Computed values

When NaFe2Pd6 [C2/m] is calculated with DFT (r2SCAN), the density is 9.55 g/cm³, the cohesive energy is 3.98 eV/atom and the states at Fermi level is 0.546 per eV per atom.
When C15 TaV2 [Fd-3m] is calculated with DFT (r2SCAN), the density is 10.50 g/cm³, the energy above competing phases is 15 meV/atom, the cohesive energy is 5.89 eV/atom and the states at Fermi level is 1.72 per eV per atom.
We ran DFT (r2SCAN) on CsHoZnTe3 [Cmcm] and found that its density is 5.64 g/cm³ and its energy above competing phases is -24 meV/atom. Experimentally, it has a density of 5.847 g/cm³ (orthorhombic, 153 K, calculated from X-ray cell).
We ran DFT (r2SCAN) on K2NiP2 [Pnma] and found that its density is 2.62 g/cm³, its energy above competing phases is 12 meV/atom and its cohesive energy is 3.20 eV/atom.
When LiZr2N3 [Immm] is calculated with DFT (r2SCAN), the density is 5.47 g/cm³, the energy above competing phases is -75 meV/atom and the cohesive energy is 6.26 eV/atom.
We ran r2SCAN+U on LiV4O8 [Pm] and found that its density is 4.18 g/cm³ and its energy above competing phases is 43 meV/atom.
We ran DFT (r2SCAN) on Nd2Zr2O7 [Fd-3m] and found that its density is 6.30 g/cm³ and its energy above competing phases is -27 meV/atom. In the lab, Nd2Zr2O7 (Fd-3m) shows a density of 6270 kg/m³, or 6.27 g/cm³.
When SrWO4 [P6422] is calculated with DFT-PBE, the density is 4.42 g/cm³ and the cohesive energy is 6.38 eV/atom. In experiments on SrWO4 (scheelite, I41/a), the density is 6.35 g/cm³ (calculated from X-ray cell).
When Ca2MgNi3N3 [P42/mmc] is calculated with DFT (r2SCAN), the density is 4.34 g/cm³, the energy above competing phases is 25 meV/atom, the cohesive energy is 4.45 eV/atom and the states at Fermi level is 0.35 per eV per atom.
We ran DFT (r2SCAN) on NaAsTe2 [C2/c] and found that its density is 4.63 g/cm³, its energy above competing phases is 19 meV/atom and its cohesive energy is 2.56 eV/atom.
When Sc2Ir3Cu6Zn6 [I4/mmm] is calculated with DFT (r2SCAN), the density is 10.35 g/cm³, the cohesive energy is 3.96 eV/atom and the states at Fermi level is 0.34 per eV per atom.
When Cr2N [P-3m1] is calculated with DFT-PBEsol, the density is 6.86 g/cm³ and the states at Fermi level is 0.97 per eV per atom. In experiments on Cr2N (hexagonal, P-31m), the density is 6.51 g/cm³ (theoretical).
We ran r2SCAN+rVV10 on LiCaAs [P63/mmc] and found that its density is 3.30 g/cm³, its energy above competing phases is 27 meV/atom and its cohesive energy is 3.51 eV/atom.
When TaTi2C3 [P-3m1] is calculated with DFT-PBEsol, the density is 8.426 g/cm³, the mean distance to the nearest neighbour is 2.168 Å, the lattice constant a is 3.079 Å, the lattice constant c is 7.506 Å and the mean distance from the Ti site to its 6 nearest neighbours is 2.165 Å.
We ran DFT (r2SCAN) on BaCaZn2 [Pmc21] and found that its density is 3.98 g/cm³, its energy above competing phases is 51 meV/atom, its cohesive energy is 1.95 eV/atom and its states at Fermi level is 0.73 per eV per atom.
We ran DFT (r2SCAN) on SrPtO3 [Cmcm] and found that its density is 8.82 g/cm³ and its cohesive energy is 4.92 eV/atom.
When TlSr(CO3)F [P-6m2] is calculated with DFT (r2SCAN), the density is 5.34 g/cm³, the energy above competing phases is 32 meV/atom and the cohesive energy is 5.27 eV/atom.
When Rb2HfZr3O9 [P21/m] is calculated with DFT (r2SCAN), the density is 5.50 g/cm³ and the cohesive energy is 6.66 eV/atom.
When SrPdCd2 [Cmcm] is calculated with DFT (r2SCAN), the density is 7.22 g/cm³, the energy above competing phases is -24 meV/atom, the cohesive energy is 2.53 eV/atom and the states at Fermi level is 0.55 per eV per atom.
When PdF3 [R-3] is calculated with DFT (r2SCAN), the density is 5.28 g/cm³, the energy above competing phases is -99 meV/atom and the cohesive energy is 3.17 eV/atom.
We ran r2SCAN+U on Ba2MnUO6 [Fm-3m] and found that its density is 7.22 g/cm³.
When KBaTaSe4 [P21/m] is calculated with DFT-PBE, the density is 4.56 g/cm³, the energy above competing phases is -71 meV/atom and the cohesive energy is 4.38 eV/atom.
We ran r2SCAN+rVV10 on Ni3TlIn2 [P6/mmm] and found that its density is 9.86 g/cm³, its energy above competing phases is 28 meV/atom, its cohesive energy is 3.85 eV/atom and its states at Fermi level is 0.43 per eV per atom.
We ran r2SCAN+D4 on As2S3 [C2] and found that its density is 3.35 g/cm³. As measured, As2S3 (monoclinic, P21/c) has a density of 3.43 g/cm³.
When FePS [P21/c] is calculated with DFT (r2SCAN), the density is 4.99 g/cm³ and the cohesive energy is 4.17 eV/atom. In experiments on it, the density is 4.84 g/cm³ (arsenopyrite type, 298 K, X-ray density).
We ran DFT (r2SCAN) on Li3EuCu5 [R-3m] and found that its density is 5.79 g/cm³, its energy above competing phases is 46 meV/atom, its cohesive energy is 2.96 eV/atom and its states at Fermi level is 0.46 per eV per atom.
When SrTiNF3 [Cmc21] is calculated with r2SCAN+rVV10, the density is 4.32 g/cm³, the energy above competing phases is 283 meV/atom and the cohesive energy is 5.55 eV/atom.
We ran r2SCAN+U on Li5Ni2Fe2O10 [C2] and found that its density is 4.27 g/cm³.
When A15 Nb3Pt [Pm-3n] is calculated with DFT (r2SCAN), the density is 11.38 g/cm³, the cohesive energy is 6.70 eV/atom and the states at Fermi level is 1.36 per eV per atom. In the lab, it shows a density of 11.5 g/cm³.
We ran DFT (r2SCAN) on Ba3Fe3O8 [P-3m1] and found that its density is 5.63 g/cm³, its cohesive energy is 5.32 eV/atom and its states at Fermi level is 0.51 per eV per atom.
When ZnMn3Te4 [I-42m] is calculated with DFT (r2SCAN), the density is 5.00 g/cm³ and the cohesive energy is 3.10 eV/atom.
When Os2Al2Si [I4/mmm] is calculated with DFT (r2SCAN), the density is 11.58 g/cm³, the cohesive energy is 6.08 eV/atom and the states at Fermi level is 0.04 per eV per atom.